Calculated properties

r²SCAN+rVV10 gives BiSbTe3 (R3m) a density ρ of 6.98 g/cm³, a decomposition energy (negative if stable) of 2 meV per atom and an E_coh of 2.77 eV atom⁻¹.
r2SCAN meta-GGA predicts that Co7Al4Te2 (P4mm) has a density ρ of 7.11 g/cm³, a decomposition energy (negative if stable) of 117 meV per atom, an E_coh of 4.25 eV atom⁻¹ and a density of states at the Fermi level of 0.37 per eV per atom.
r2SCAN meta-GGA gives Ni2IrZn6 (P-3m1) (remark: elastically unstable) a density ρ of 10.1 g/cm³.
DFT (PBEsol) gives MnAg2AuS4 (I-42m) a density ρ of 6.052 g/cm³, an avg. NN distance rNN of 2.252 Å, a unit cell dimension a of 5.559 Å, a c-axis lattice parameter of 10.58 Å, a mean bond length at the Ag site for 4-fold coordination of 2.466 Å and a mean bond length at the Au site for 4-fold coordination of 2.448 Å.
r2SCAN meta-GGA gives fcc Os a density ρ of 22.45 g/cm³, a decomposition energy (negative if stable) of 156 meV per atom, an E_coh of 7.96 eV atom⁻¹ and a density of states at the Fermi level of 0.75 per eV per atom. Experimentally, Os (P63/mmc) has a cohesive energy of 788.3 kJ/mol (enthalpy of atomisation). Experimentally, Os (hcp, P63/mmc) has a density of 22.48 g/cm³ (298 K).
r²SCAN+rVV10 predicts that wurtzite BeTe (P63mc) (no spin) has a density ρ of 5.06 g/cm³ and an E_coh of 3.65 eV atom⁻¹. In the lab, BeTe (F-43m) shows a cohesive energy of 661 kJ/mol (heats of formation). In the lab, BeTe (zincblende, F-43m) shows a density of 5.09 g/cm³ (calculated density).
r2SCAN meta-GGA predicts that SrPbTi2O6 (Fm-3m) has a density ρ of 6.70 g/cm³, a decomposition energy (negative if stable) of 14 meV per atom and an E_coh of 6.07 eV atom⁻¹.
r2SCAN meta-GGA gives K2C2O4 (Pbam) a density ρ of 2.43 g/cm³, a decomposition energy (negative if stable) of 33 meV per atom and an E_coh of 5.22 eV atom⁻¹.
r²SCAN+rVV10 predicts that ScAlNb2Te6 (P-3m1) has a density ρ of 6.03 g/cm³, a decomposition energy (negative if stable) of 36 meV per atom, an E_coh of 4.40 eV atom⁻¹ and a density of states at the Fermi level of 0.21 per eV per atom.
r²SCAN+rVV10 predicts that La3GaSe6 (Cmc21) has a density ρ of 5.46 g/cm³, a decomposition energy (negative if stable) of 20 meV per atom and an E_coh of 5.12 eV atom⁻¹.
r2SCAN meta-GGA gives Ti7WRu6 (R-3) a density ρ of 9.15 g/cm³, a decomposition energy (negative if stable) of 30 meV per atom, an E_coh of 6.31 eV atom⁻¹ and a density of states at the Fermi level of 0.40 per eV per atom.
r2SCAN meta-GGA gives K2CuVS4 (Fddd) a density ρ of 2.70 g/cm³, a decomposition energy (negative if stable) of -12 meV per atom and an E_coh of 3.95 eV atom⁻¹.
r2SCAN meta-GGA predicts that SmNi4Si (Cmmm) has a density ρ of 8.42 g/cm³, a decomposition energy (negative if stable) of -53 meV per atom and a density of states at the Fermi level of 0.62 per eV per atom.
r2SCAN meta-GGA predicts that Mn6NiGaN2 (Fm-3m) has a density ρ of 6.67 g/cm³, a decomposition energy (negative if stable) of 22 meV per atom, an E_coh of 4.03 eV atom⁻¹ and a density of states at the Fermi level of 0.28 per eV per atom.
r²SCAN+rVV10 gives amorphous Hf63Zr22Ti15 oxide (remark: a learned potential made the glass) a density ρ of 7.885 g/cm³, an E-modulus of 151.937 GPa, a ⟨CN_cation⟩ of 6.400, a mean bond length ⟨d⟩ of 2.095 Å and a formation energy of -3.659 eV atom⁻¹.
r2SCAN meta-GGA predicts that Ga3AlNAs3 (Amm2) has a density ρ of 5.009 g/cm³, an avg. NN distance rNN of 2.216 Å, a unit cell dimension a of 3.822 Å, a lattice parameter b of 7.642 Å, a c-axis lattice parameter of 10.78 Å and an average N-site bond length (4 nearest neighbors) of 2.127 Å.